Calculated properties

r2SCAN+U run on monoclinic Tl4AcNp3O12 in #12 finished: per-atom electron population of the occupied Tl(6s) states = 1.8, normalized first moment of the occupied Tl 6s projected density of states about the VBM = -3.55 eV, per-atom electron population of the occupied Tl(6p) states = 0.5, normalized first moment of the occupied Tl 6p projected density of states about the VBM = -3.07 eV, per-atom electron population of the occupied Ac(6d) states = 1.2, normalized first moment of the occupied Ac 6d projected density of states about the VBM = -4.19 eV
r2SCAN+rVV10 with HSE06 band edges run on CsAgCl2 in Cmcm, V on Ag's site (remark: further charges may be stable) finished: ZPL of the conduction-band-to-defect transition (initial charge state +2) = 2.87 eV, E_rel (e⁻ capture at q = +2) = 0.82 eV, ⟨ħω⟩ (e⁻ capture, initial q = +2) = 32 meV, lower limit of the Huang-Rhys parameter for electron capture at q = +2 = 25.9, classical electron capture barrier for charge state +2 = 1.28 eV, free-to-bound emission peak (radiative electron capture, initial q = +2) = 2.05 eV
rVV10 run on NbV3Ni8 in Immm finished: near-Fermi-level density of states (DOS, window half-width ≈ 0.4 eV) = 0.784 states/eV per atom
r2SCAN run on monoclinic CdBe2S3 in #9 finished: 50th-percentile optical transition energy = 7.256 eV
r2SCAN+rVV10 run on tetragonal Rb3Ca2Br7 in #139 finished: mean atoms-in-molecules (AIM) basin volume for Rb = 31.8 Å^3, mean atoms-in-molecules (AIM) basin volume for Ca = 13.0 Å^3, mean atoms-in-molecules (AIM) basin volume for Br = 43.8 Å^3
r2SCAN run on hexagonal SrNi6Ga4 in #187 finished: absorption cross section per unit volume of a small sphere in water from 400 to 700 nm = 21 μm²/μm³, absorption cross section per unit volume of a small sphere in water from 700 to 1350 nm = 5.0 μm²/μm³
B3LYP run on monoclinic ordered GeSe0.5Te0.5 in #8 finished: strong-absorption onset (α = 10 μm⁻¹) = 1.974 eV, reflectance at 589 nm = 42.84 %, refractive index n (λ = 589 nm) = 4.698, Im(ñ) at 589 nm = 0.639, refractive index n (λ = 193 nm) = 1.471, Im(ñ) at 193 nm = 2.800
r2SCAN run on cubic Kr in #225 (remark: doubtful) finished: hole effective mass (harmonic mean over directions) = 2.798 m₀
r2SCAN with HSE06 band edges run on La/ZnTe (110) metal-semiconductor junction (remark: this method failed a lab check: a barrier's change between two contacts on one III–V crystal; this method failed a lab check: a barrier's change between two nitrides or other such compounds on Si or Ge) finished: Schottky barrier to the conduction band = 0.691 eV, Schottky barrier to the valence band = 1.27 eV
DD-RSH-CAM run on monoclinic C2H12B2N2 in #14 finished: computed band gap = 9.79 eV
r2SCAN run on tetragonal La2Ni3OsSi4 in #115 finished: average interband ε₂ between 800 and 2500 nm = 33
r2SCAN run on Cu2BeSiSe4 in I-42m, (101) surface, ending in half a plane of Be over Se, from the bulk band edges finished: surface electron affinity (EA) = 4.25 eV
r2SCAN run on orthorhombic ordered TaW0.75Mo0.25 in #47 finished: unscreened intraband plasma energy = 7.55 eV, plasmonic quality factor −ε_1/ε_2 at 633 nm = 0.21, solar absorptance α_s (opaque) = 35 %, luminous transmittance of a 10 nm thick film = 28 %, average interband ε₂ between 800 and 2500 nm = 23
r2SCAN+rVV10 run on rhombohedral AlAsO3 in #148 finished: largest phonon frequency in the Brillouin zone = 854 cm⁻¹, frequency of the highest longitudinal optical (LO) mode at the Γ point = 854 cm⁻¹, DOS-weighted average phonon frequency ω_av = 438 cm⁻¹, T_D derived from the average phonon frequency = 840 K, largest frequency gap in the phonon band structure = 17 cm⁻¹, zero-point vibrational energy (ZPVE) = 81.5 meV/atom
r2SCAN run on monoclinic MnCrVS4 in #8 finished: logarithmic derivative of the magnetic moment with respect to volume = 0.48, bulk modulus under hydrostatic loading = 75.4 GPa
r2SCAN+rVV10 run on rhombohedral Cs3SrIn3I8 in #166 finished: cell volume per atom = 50.7 Å³ per atom
r2SCAN run on YSc2Ga4 in Immm finished: unscreened intraband plasma energy = 3.18 eV, lowest bare plasma energy over all polarisations = 2.43 eV, lowest plasmon energy = 14.10 eV, plasmonic quality factor −ε_1/ε_2 at 633 nm = 0.21, solar absorptance α_s (opaque) = 49 %, luminous transmittance of a 10 nm thick film = 35 %
r2SCAN with spin–orbit coupling run on tetragonal FeCoZn2 in #99 finished: m_L(Co) with spins along the c direction = 0.059 μ_B, m_orb(Co) for M ∥ a = 0.066 μ_B
HSE06 run on monoclinic Cu2HgSiSeS3 in #8 finished: computed minimum direct energy gap = 1.46 eV, density ρ = 5.43 g/cm³, signed distance to the hull of all other phases (positive above) = 19 meV/atom
PBEsol run on tetragonal Ir3Rh5 in #123 finished: near-Fermi-level density of states (DOS, window half-width ≈ 0.2 eV) = 1.083 states/eV per atom, G_H = 200.6 GPa, Young's modulus E in the Hill approximation = 499.8 GPa, C11 = 623.0 GPa, C12 = 143.3 GPa, C13 = 223.7 GPa
r2SCAN run on monoclinic MgGa2Al6 in #12 finished: magnitude of e²qQ/h at the Ga site = 9.25 MHz, highest Ga NQR frequency = 4.62 MHz
r2SCAN run on tetragonal Y5In3 in #140 finished: cell volume per atom = 28.6 Å³ per atom
HSE06 run on amorphous Si40N40O20, N_i center, mean over sites, Fermi level at the valence band's top, against N2 molecules (remark: this method failed its lab check in oxides; a learned potential made the glass) finished: formation energy in charge state +1 = 1.25 eV, formation energy in charge state 0 = 2.42 eV, formation energy in charge state -1 = 3.92 eV, formation energy in charge state -2 = 7.28 eV
r2SCAN run on trigonal ordered Hf0.75Zr0.25Al2 in #156 finished: EFG tensor eigenvalue V_zz for Zr = -1.18 ×10²¹ V/m², η of the EFG at Zr = 0.00, magnitude of e²qQ/h at the Zr site = 5.01 MHz, highest Zr NQR frequency = 1.50 MHz